Sc8As3Te4Se (R-3m)
functional: r²SCAN
reflectivity (450 nm): 29 %
reflectivity (550 nm): 30 %
reflectivity (633 nm): 30 %
reflectivity (650 nm): 30 %

In2Ta2NbS6 (R32)
functional: r²SCAN
reflectivity (450 nm): 41 %
reflectivity (550 nm): 30 %
reflectivity (633 nm): 38 %
reflectivity (650 nm): 40 %

LaScMg6 (P4/mmm)
functional: r²SCAN
reflectivity (450 nm): 47 %
reflectivity (550 nm): 61 %
reflectivity (633 nm): 60 %
reflectivity (650 nm): 61 %

Sr4PdGa3 (Pmm2)
functional: r²SCAN
reflectivity (450 nm): 46 %
reflectivity (550 nm): 46 %
reflectivity (633 nm): 52 %
reflectivity (650 nm): 53 %

TiPt2Cu (I4/mmm)
functional: r²SCAN
reflectivity (450 nm): 55 %
reflectivity (550 nm): 58 %
reflectivity (633 nm): 55 %
reflectivity (650 nm): 54 %

Sc6As2SeS3 (C2/m)
functional: r²SCAN
reflectivity (450 nm): 25 %
reflectivity (550 nm): 23 %
reflectivity (633 nm): 20 %
reflectivity (650 nm): 21 %

MgPdAg (P63/mmc)
functional: r²SCAN
reflectivity (450 nm): 50 %
reflectivity (550 nm): 58 %
reflectivity (633 nm): 83 %
reflectivity (650 nm): 86 %

Tb3InN (Pm-3m)
functional: r²SCAN
reflectivity (450 nm): 52 %
reflectivity (550 nm): 58 %
reflectivity (633 nm): 59 %
reflectivity (650 nm): 58 %

ScZnSi (Pnma)
functional: r²SCAN
reflectivity (450 nm): 46 %
reflectivity (550 nm): 48 %
reflectivity (633 nm): 51 %
reflectivity (650 nm): 52 %

HfMo5 (Cmmm)
functional: r²SCAN
reflectivity (450 nm): 57 %
reflectivity (550 nm): 60 %
reflectivity (633 nm): 60 %
reflectivity (650 nm): 61 %

LaCoRu (Imma)
functional: r²SCAN
reflectivity (450 nm): 56 %
reflectivity (550 nm): 57 %
reflectivity (633 nm): 60 %
reflectivity (650 nm): 60 %

TiW5 (Cmmm)
functional: r²SCAN
reflectivity (450 nm): 52 %
reflectivity (550 nm): 54 %
reflectivity (633 nm): 57 %
reflectivity (650 nm): 58 %

Ba2PdO2F2 (I4/mmm)
functional: r²SCAN
reflectivity (450 nm): 15 %
reflectivity (550 nm): 11 %
reflectivity (633 nm): 9 %
reflectivity (650 nm): 8 %

Zr5In3S (P63/mcm)
functional: r²SCAN
reflectivity (450 nm): 46 %
reflectivity (550 nm): 48 %
reflectivity (633 nm): 51 %
reflectivity (650 nm): 52 %

Rh2IrIn4 (R-3m)
functional: r²SCAN
reflectivity (450 nm): 39 %
reflectivity (550 nm): 53 %
reflectivity (633 nm): 58 %
reflectivity (650 nm): 57 %

Tl3O4 (Fd-3m)
functional: r²SCAN
reflectivity (450 nm): 21 %
reflectivity (550 nm): 14 %
reflectivity (633 nm): 6 %
reflectivity (650 nm): 6 %

Sc3Pd5In (P63/mcm)
functional: r²SCAN
reflectivity (450 nm): 43 %
reflectivity (550 nm): 44 %
reflectivity (633 nm): 52 %
reflectivity (650 nm): 54 %

Ti4GaGeN2 (P-6m2)
functional: r²SCAN
reflectivity (450 nm): 50 %
reflectivity (550 nm): 55 %
reflectivity (633 nm): 52 %
reflectivity (650 nm): 51 %

LaPd2SbAs (P4/nmm)
functional: r²SCAN
reflectivity (450 nm): 45 %
reflectivity (550 nm): 47 %
reflectivity (633 nm): 44 %
reflectivity (650 nm): 43 %

WFeRhPt (I-4m2)
functional: r²SCAN
reflectivity (450 nm): 58 %
reflectivity (550 nm): 58 %
reflectivity (633 nm): 58 %
reflectivity (650 nm): 58 %

ZrIrGa (Pnma)
functional: r²SCAN
reflectivity (450 nm): 53 %
reflectivity (550 nm): 50 %
reflectivity (633 nm): 51 %
reflectivity (650 nm): 53 %

Sr6PdAu5 (Cmmm)
functional: r²SCAN
reflectivity (450 nm): 40 %
reflectivity (550 nm): 45 %
reflectivity (633 nm): 46 %
reflectivity (650 nm): 45 %

Sc8C3O3N (R-3m)
functional: r²SCAN
reflectivity (450 nm): 34 %
reflectivity (550 nm): 31 %
reflectivity (633 nm): 28 %
reflectivity (650 nm): 27 %

A-site-ordered perovskite LaCu3Mn4O12
functional: r2SCAN+U
reflectivity (450 nm): 29 %
reflectivity (550 nm): 22 %
reflectivity (633 nm): 20 %
reflectivity (650 nm): 20 %

Zr4Rh (I4/m)
functional: r²SCAN
reflectivity (450 nm): 53 %
reflectivity (550 nm): 58 %
reflectivity (633 nm): 61 %
reflectivity (650 nm): 62 %

SrMg4Al (Pmma)
functional: r²SCAN
reflectivity (450 nm): 77 %
reflectivity (550 nm): 75 %
reflectivity (633 nm): 73 %
reflectivity (650 nm): 73 %

BaZn12 (I4/mmm)
functional: r²SCAN
reflectivity (450 nm): 78 %
reflectivity (550 nm): 76 %
reflectivity (633 nm): 75 %
reflectivity (650 nm): 74 %

dicalcium silicide (P63/mmc)
functional: r²SCAN
reflectivity (450 nm): 53 %
reflectivity (550 nm): 51 %
reflectivity (633 nm): 49 %
reflectivity (650 nm): 48 %

Zr3SnN2 (P63/mmc)
functional: r²SCAN
reflectivity (450 nm): 56 %
reflectivity (550 nm): 63 %
reflectivity (633 nm): 64 %
reflectivity (650 nm): 63 %

LaIr2As2 (P4/nmm)
functional: r²SCAN
reflectivity (450 nm): 43 %
reflectivity (550 nm): 46 %
reflectivity (633 nm): 48 %
reflectivity (650 nm): 47 %

PrRu4B4 (I41/acd)
functional: r²SCAN
reflectivity (450 nm): 53 %
reflectivity (550 nm): 56 %
reflectivity (633 nm): 57 %
reflectivity (650 nm): 57 %

Pt5Cu4Al (P4/mmm)
functional: r²SCAN
reflectivity (450 nm): 54 %
reflectivity (550 nm): 62 %
reflectivity (633 nm): 65 %
reflectivity (650 nm): 65 %